## Mg3CdHg2Se2Te4 (P1)
GGA-PBEsol results
remark: doubtful: it relaxed to a cell whose proportions differ from the given one's by over 8%
mean electronic dielectric constant ε∞: 7.993
polarization-averaged long-wavelength refractive index: 2.827

## CsAuTe (Pmma)
r2SCAN+rVV10 results
modulus of rigidity: 7.3 GPa
Young's modulus E: 19.2 GPa
Poisson ratio: 0.31
ρ: 6.51 g/cm^3
modulus of hydrostatic compression: 16.8 GPa
universal elastic anisotropy (AU): 1.1

## ordered PtSe1.5S0.5 (P-3m1), (0001) surface plane
r2SCAN+rVV10 results
E_surf: 0.19 J/m^2

## GaAl4P5 (I-4), +0.5% biaxial strain in the (110) plane
GFN1-xTB (tight binding) results
ΔE vs. the undeformed cell: 0.394 meV per atom
mean in-plane stress (negative in compression): 0.576 GPa

## AgCoF3 (R-3c)
r2SCAN+U results
electric field gradient (EFG) Vzz at silver nuclei: 5.91 ×10²¹ V/m²
ηQ(Ag): 0.00
electric field gradient (EFG) Vzz at cobalt nuclei: 9.26 ×10²¹ V/m²
ηQ(Co): 0.00
abs(CQ) for Co: 94.0 MHz
highest-frequency Co NQR line: 20.1 MHz

## FeV2O6 (C2/c)
r2SCAN+U results
remark: without LO-TO splitting
top zone-centre optical mode: 951 cm^-1

## Cu3AsCl3 (Pm)
PET-OMAD-S (machine-learned potential) results
isotropic shear modulus μ (Hill approximation): 13.50 GPa
E_Hill: 34.70 GPa
ν_VRH: 0.285
longitudinal sound velocity vl (polycrystalline): 3.245 km/s
vt (polycrystal): 1.778 km/s
Debye temperature (elastic): 215.1 K

## In2AlN3 (P3m1), under uniaxial strain of +1.5% in the [0001] direction
LDA results
electron effective mass m*: 0.08 m_0

## Cs6LiTl5Sn7 (P1)
r²SCAN results
magnetic moment: 0.00 μ_B/atom

## Sc3TaN4 (Cmmm)
GGA-PBEsol results
magnetic moment: 0.00 μ_B/atom

## Ag2VI3O11 (Pbca)
r²SCAN results
calculated smallest direct gap: 1.07 eV

## CuInSeS (Cc), In on Cu's site, in the growth that favours it most
r2SCAN with HSE06 band edges results
formation energy with the Fermi level at midgap: 0.48 eV

## Ga5N2As3 (R3m)
r²SCAN results
volume per atom: 18.0 Å³ per atom

## Ba3Fe2Ge4O14 (C2)
r2SCAN+U results
c-axis electron effective mass: 16 m_0
me* along b: 48 m_0

## ferroelectric lithium metaniobate (R3c)
HSE06+BSE results
Eb (lowest direct exciton): 0.700 eV
lowest dipole-allowed exciton energy: 4.566 eV
refractive index at λ = 589 nm from the Bethe–Salpeter equation: 2.365
expt.: refractive index = 2.2 (at 1060 nm, 298 K)

## CoGa2IrO8 (Cmmm)
r2SCAN+U results
density of states at the Fermi level with spin-orbit coupling: 0.26 per eV per atom

## La2Ru5Si4 (Fmmm)
r²SCAN results
compression modulus: 157 GPa

## Sc4ZrRh5 (P4/mmm)
r²SCAN results
400–700 nm absorption cross section per volume of a sphere in water in the small-particle limit: 20 μm²/μm³
700–1350 nm absorption cross section per volume of a sphere in water in the small-particle limit: 6.5 μm²/μm³

## SrPd2In2 (I4/mmm)
r²SCAN results
ε″ (interband, 3 eV): 5.6
ε″ (interband, 5 eV): 4.8

## Mn2Ti2F15 (P21), (101) surface
r2SCAN+U+rVV10 results
E_surf: 0.19 J/m^2

## Fm-3m NdTe(100) on Fddd TiSi2(111)
r2SCAN+rVV10 results
work of separation per unit area: 1.28 J/m^2
shortest interfacial contact distance: 2.90 Å
work function of NdTe minus that of TiSi2: -1.26 eV

## Ba3Gd2O7 (I4/mmm), (105) surface plane, outermost layer a half-occupied layer of Ba, subsurface BaGd2O2
r²SCAN results
E_vac − EF: 3.18 eV

## YSc2Cu4Ge2Si2 (Immm)
r²SCAN results
single-crystal elastic constant C44: 79.0 GPa
single-crystal elastic constant C55: 74.5 GPa
single-crystal elastic constant C66: 102 GPa

## BaSr2InO (P4/mmm)
r2SCAN+rVV10 results
unscreened plasma frequency: 2.00 eV
square root of the mean-square Fermi velocity: 2.89 ×10⁵ m/s
ρ0 × λ: 40.4 ×10⁻¹⁶ Ω m²
minimum plasma energy ħω_p: 1.92 eV
ħω_p (max): 2.04 eV
best-axis ρλ: 36.7 ×10⁻¹⁶ Ω m²